{"formula": "Ca₇Fe₄Pb₁₃", "sg": "P4/m", "xc": "GGA-PBE", "volume of the unit cell [Å³]": 669.4, "number of atoms in the cell": 24}
{"formula": "Sr2BiAlO6", "sg": "P21/c", "xc": "r²SCAN", "volume of the unit cell (20 atoms) [Å³]": 250.8}
{"formula": "Au₂CuP", "sg": "P4/mmm", "xc": "r²SCAN", "volume of the unit cell [Å³]": 62.47, "number of atoms in the cell": 4}
{"formula": "In₃Al₂GaP₃As₃", "sg": "Cm", "xc": "PET-MAD-S 1.6 (machine-learned potential)", "volume of the unit cell (Z = 2) [Å³]": 582.6}
{"formula": "Ti₃Al₂Cu", "sg": "P3̄m1", "xc": "r²SCAN", "volume of the unit cell [Å³]": 92.95, "number of formula units Z": 1}
{"formula": "NiAs-type NiBi", "sg": "P63/mmc", "xc": "GGA-PBEsol", "volume of the unit cell [Å³]": 75.45, "number of formula units Z": 2}
{"formula": "Sb₂Se₃", "sg": "Pnma", "xc": "HSE06+D3", "volume of the unit cell (20 atoms) [Å³]": 513.0}
{"formula": "Ag₂InAsSe₄", "sg": "Aem2", "xc": "r²SCAN", "volume of the unit cell [Å³]": 876.6, "number of atoms in the cell": 32, "volume per atom [Å³]": 27.39}
{"formula": "TaW2", "sg": "P-3m1", "xc": "EAM (force field)", "volume of the unit cell [Å³]": 49.42, "number of formula units Z": 1}
{"formula": "ordered Ga₀.₅Al₀.₅N", "sg": "P3m1", "xc": "r²SCAN", "volume of the unit cell [Å³]": 43.64, "number of atoms in the cell": 4}
{"formula": "CaLaPdSi₂", "sg": "C2/m", "xc": "r²SCAN", "volume of the unit cell (20 atoms) [Å³]": 459.8}
{"formula": "BaYCuTe₂Se", "sg": "Cmc2₁", "xc": "GGA-PBEsol", "volume of the unit cell (Z = 4) [Å³]": 688.6}
{"formula": "Ti6ZnAs2", "sg": "P-62m", "xc": "LDA", "volume of the unit cell (Z = 1) [Å³]": 138.0}
{"formula": "LiNiIn₂", "sg": "Fm3̄m", "xc": "r²SCAN", "volume of the unit cell [Å³]": 256.8, "number of atoms in the cell": 16, "volume per atom [Å³]": 16.05}
{"formula": "Ta₂O₅", "sg": "Cmmm", "xc": "r²SCAN+rVV10", "volume of the unit cell (28 atoms) [Å³]": 465.6, "volume per atom [Å³]": 16.63}
{"formula": "ZrW2MoN4", "sg": "P2/m", "xc": "GGA-PBEsol", "volume of the unit cell (Z = 1) [Å³]": 82.87}
{"formula": "RbCaI₃", "sg": "Pnma", "xc": "GGA-PBEsol", "volume of the unit cell [Å³]": 806.0, "number of atoms in the cell": 20}
{"formula": "U₃Fe₂PtGa₃", "sg": "P6̄", "xc": "LDA", "remark": "doubtful", "volume of the unit cell [Å³]": 145.1, "number of atoms in the cell": 9, "volume per atom [Å³]": 16.12}
{"formula": "NiGaTe₂", "sg": "I4̄2d", "xc": "r²SCAN+rVV10", "volume of the unit cell (16 atoms) [Å³]": 411.2}
{"formula": "C", "sg": "Fd3̄m", "xc": "vdW-DF-cx", "volume of the unit cell (8 atoms) [Å³]": 45.37}
{"formula": "La₅Ti₂O₁₂", "sg": "C2/m", "xc": "r²SCAN", "volume of the unit cell (Z = 2) [Å³]": 576.5}
{"formula": "orthorhombic VIr", "xc": "PET-OMat-S (machine-learned potential)", "volume of the unit cell (8 atoms) [Å³]": 110.7}
{"formula": "Sc3PdAl3Ge2", "sg": "P-62m", "xc": "r²SCAN+rVV10", "volume of the unit cell [Å³]": 156.1, "number of atoms in the cell": 9}
{"formula": "BaN₂", "sg": "C2/c", "xc": "r²SCAN", "volume of the unit cell (Z = 4) [Å³]": 221.6}